DFT results

formula  space group  case  theory  remark  result
rhombohedral Zr$_3$C  R$\bar{3}$m, #166  -  r²SCAN  -  formation energy relative to the convex hull 82 meV/atom; cohesive energy 6.64 eV atom⁻¹; ρ 6.28 g/cm^3
cubic LaAu$_3$Sc$_4$O$_{12}$  Im$\bar{3}$, #204  CB electrons  HSE06 + SOC  -  S at carrier concentration 1e+18 cm⁻³ and T = 600 K -735 μV/K; S at carrier concentration 1e+19 cm⁻³ and T = 600 K -537 μV/K; S at carrier concentration 1e+20 cm⁻³ and T = 600 K -341 μV/K; S at carrier concentration 1e+21 cm⁻³ and T = 600 K -160 μV/K
orthorhombic Cs$_3$KH$_4$  Cmmm, #65  -  r²SCAN+D3(BJ)  doubtful  hole conductivity effective mass (directional harmonic mean) 0.744 m_e
monoclinic Ca$_2$MgRuO$_6$  P2$_1$/c, #14  -  r²SCAN  without LO-TO splitting  highest Γ-point phonon frequency 745 cm⁻¹
(001) tetragonal LaIrPtAl$_2$ surface  P4/nmm, #129  terminated by La over Al  r²SCAN  -  WF 2.38 eV
monoclinic SrBON  P2$_1$/c, #14  300 K  r²SCAN  -  phonon frequency below which 50% of the heat is carried 55 cm⁻¹; phonon frequency below which 90% of the heat is carried 146 cm⁻¹
MgPd2  Pnma  -  r²SCAN with the coupling to phonons  -  γ (r2SCAN, with SOC correction if any) 1.55 mJ/(mol K²)
interface between Pd(001) and MoC(10$\bar{1}$0) (tungsten carbide type)  -  -  r²SCAN+rVV10  -  separation work 4.49 J m⁻²; adhesion energy W$_{ad}$ (capped at twice the metal's surface energy) 4.20 J m⁻²; equilibrium contact angle 0 degrees; separation between the metal and substrate slabs 1.75 Å